cubic NbN(100)/ZnTe(100) / r2SCAN+rVV10 (remark: this method failed a lab check: work of separation) / work of separation: 0.957 J/m^2